DFT results

double-layer CdBr₂ | r2SCAN+rVV10 (remark: this method failed a lab check: normal stiffness) | layer-breathing force constant per unit area (K_z) 38.2 GPa/nm
bilayer SiAs2 | r2SCAN+rVV10 (remark: this method failed a lab check: normal stiffness) | layer-breathing force constant per unit area (K_z) 46.6 GPa/nm
double-layer TaSe₂ | r2SCAN+rVV10 | layer-breathing force constant per unit area (K_z) 67.2 GPa/nm | shear stiffness K_s 21.8 GPa/nm | interlayer distance between facing atomic planes 3.098 Å